The point defect H(i) in monoclinic InAl7N8 (Cm) (defect formation energy minimized over growth conditions) was studied in r²SCAN with HSE06 band edges, where its defect formation energy at mid-gap equals 1.35 eV.
The point defect Zr(Sc) in monoclinic Sr3ScP3 (P21/c) (defect formation energy minimized over growth conditions) was studied in r²SCAN+rVV10 with HSE06 band edges, where its defect formation energy at mid-gap equals 0.25 eV.
The point defect Nb(Mo) in 3R-MoSeS (R3m) (defect formation energy minimized over growth conditions) was studied in r²SCAN+rVV10 with HSE06 band edges, where its defect formation energy at mid-gap equals -0.39 eV.
Within r²SCAN with HSE06 band edges, the point defect Mg(Al) in 2H-AgAlO2 (μ_i fixed by the host's decomposition phases) (remark: further charges may be stable) is found to have a defect formation energy at mid-gap of 0.66 eV.
Within r²SCAN with HSE06 band edges, F on O's site in BaSi2O5 (Pnma) (site 8d at 0.09 0.04 0.76, in the growth that favours it most) is found to have a defect formation energy at mid-gap of -0.08 eV.
The point defect In(Ta) in monoclinic InTa(PO4)2(SO4) (Cc) (defect formation energy minimized over growth conditions) was studied in r²SCAN with HSE06 band edges (remark: further charges may be stable), where its defect formation energy at mid-gap equals 0.73 eV.
Within r²SCAN with HSE06 band edges, the point defect Va(O) in cubic Sr(NO3)2 (Pa-3) (μ_i fixed by the host's decomposition phases) is found to have a defect formation energy at mid-gap of 0.86 eV.
Within r²SCAN with HSE06 band edges, the point defect Va(Ca) in rhombohedral CaSc2TiO6 (R3) (defect formation energy minimized over growth conditions) is found to have a defect formation energy at mid-gap of 0.30 eV.
Within r²SCAN with HSE06 band edges, the point defect Va(Ag) in orthorhombic Ag2(NO3)Br (Pnma) (Wyckoff position 4c at (0.26, 0.25, 0.97), chemical potentials set by the host's decomposition phases) (remark: further charges may be stable; By its imaginary polar vibration the perfect crystal would distort at 0 K, and these numbers are for the undistorted form) is found to have a defect formation energy at mid-gap of -0.18 eV.
Within r²SCAN with HSE06 band edges, the point defect Fe(Sc) in orthorhombic Sc2SeS2 (Immm) (defect formation energy minimized over growth conditions) is found to have a defect formation energy at mid-gap of 0.98 eV.
Within r²SCAN+rVV10 with HSE06 band edges, the point defect N(Se) in monoclinic Ag2CdSnSeS3 (Cm) (defect formation energy minimized over growth conditions) is found to have a defect formation energy at mid-gap of 3.60 eV.
Within r²SCAN with HSE06 band edges, the point defect P(Se) in ullmannite-type IrSbSe (defect formation energy minimized over growth conditions) is found to have a defect formation energy at mid-gap of 0.56 eV.